When tetragonal BaPt₂As in I4̄2d is calculated with r2SCAN+rVV10, the N(EF) with SOC is 0.35 per eV per atom.
We ran r²SCAN on orthorhombic Hf₅Ir₆Zn in Immm and found that its N(EF) with SOC is 0.41 per eV per atom and its cohesive energy with SOC is 6.74 eV atom⁻¹.
We ran r²SCAN on SrPt3Ga6 in P21/m and found that its N(EF) with SOC is 0.40 per eV per atom.
When tetragonal TiRhAu₂ in P4/nmm is calculated with r²SCAN, the N(EF) with SOC is 0.61 per eV per atom.
We ran r²SCAN on orthorhombic FeNi₂Pt₆ in Fmmm and found that its N(EF) with SOC is 0.61 per eV per atom and its cohesive energy with SOC is 5.16 eV atom⁻¹.
When monoclinic CaY₂ScBi₄ in P2/m is calculated with r2SCAN+rVV10, the N(EF) with SOC is 0.27 per eV per atom.
When orthorhombic Ba₃Ir₃In in Cmcm is calculated with r²SCAN, the N(EF) with SOC is 0.51 per eV per atom.
We ran r²SCAN on orthorhombic VRh₃Pt₂ in Cmmm and found that its N(EF) with SOC is 0.86 per eV per atom and its cohesive energy with SOC is 5.42 eV atom⁻¹.
We ran r²SCAN on orthorhombic Sc₃Cu₄Sn₄ in Immm and found that its N(EF) with SOC is 0.21 per eV per atom.
We ran r²SCAN on Ti4GaSnC2 in P-6m2 and found that its N(EF) with SOC is 0.32 per eV per atom.
We ran r²SCAN on monoclinic Sr₂MgSn₂ in C2/m and found that its N(EF) with SOC is 0.11 per eV per atom.
When Ta2RhPd in I4/mmm is calculated with r²SCAN, the N(EF) with SOC is 0.71 per eV per atom.
When Ta12O29(PO4) in C2 is calculated with r²SCAN, the N(EF) with SOC is 0.18 per eV per atom and the cohesive energy with SOC is 7.06 eV atom⁻¹.
When tetragonal Sc₂IrPd₃Ge₄ in P4̄m2 is calculated with r²SCAN, the N(EF) with SOC is 0.49 per eV per atom.
We ran r²SCAN on TaNbWMn in F-43m and found that its N(EF) with SOC is 0.46 per eV per atom and its cohesive energy with SOC is 6.15 eV atom⁻¹.
When HfTa5Ru6 in Cmmm is calculated with r²SCAN, the N(EF) with SOC is 0.92 per eV per atom and the cohesive energy with SOC is 7.12 eV atom⁻¹.